| compound | symmetry | theory | result |
|---|---|---|---|
| Sr2MgTeO6 | C2/m | r²SCAN | unit cell volume 247.8 Å³; number of formula units Z 2 |
| Ba4 S7 Se1 Sn2 | P1, No. 1 | r²SCAN | unit cell volume (14 atoms) 431.2 Å³; volume per atom 30.80 Å³ |
| FeN2 | Pnnm | GGA-PBE | unit cell volume (6 atoms) 45.90 Å³ |
| Ga2 Rh2 Y1 | Fmmm, No. 69 | r²SCAN | unit cell volume 352.7 Å³; number of formula units Z 4 |
| Cd1 Cs2 F6 Na1 | Fm3̄m, No. 225 | AM05 | unit cell volume 709.8 Å³; number of formula units Z 4 |
| Mo1 Se4 W1 | P6̄m2, No. 187 | PET-MAD-S 1.6+D3(BJ) (machine-learned potential) | unit cell volume 124.6 Å³; number of formula units Z 1 |
| Na1 Rb1 S4 Sc2 | P6̄m2, No. 187 | PET-MAD-S 1.6+D3(BJ) (machine-learned potential) | unit cell volume 174.9 Å³; number of formula units Z 1; volume per atom 21.86 Å³ |
| Al1 In2 Ir2 | C2/m, No. 12 | HSE06 | unit cell volume (Z = 2) 176.3 Å³; volume per atom 17.63 Å³ |
| CsK2TaTe4 | Pnma | r²SCAN+rVV10 | unit cell volume (32 atoms) 1306 Å³; volume per atom 40.81 Å³ |
| zinc-blende InP | F-43m | LDA | unit cell volume 200.9 Å³; number of formula units Z 4 |
| Co3 Si1 Ti2 | R3̄m, No. 166 | r²SCAN | unit cell volume (hexagonal axes, Z = 3) 217.3 Å³ |
| ZnInPTe | R3m | optPBE-vdW | unit cell volume (hexagonal axes) 339.6 Å³; number of formula units Z 3; volume per atom 28.30 Å³ |
| Ni6 Si1 Ti1 | P4/mmm, No. 123 | r²SCAN+rVV10 | unit cell volume (8 atoms) 86.34 Å³; volume per atom 10.79 Å³ |
| SrMg2As2O8 | R-3 | GGA-PBEsol | unit cell volume (hexagonal axes) 472.4 Å³; number of formula units Z 3 |
| Au2 C2 Pt2 Ti3 | R3̄m, No. 166 | r²SCAN | unit cell volume (hexagonal axes, 27 atoms) 372.1 Å³ |
| Ge2 S3 Se1 | P3m1, No. 156 | PET-MAD-S 1.6+D3(BJ) (machine-learned potential) | unit cell volume 122.6 Å³; number of formula units Z 1 |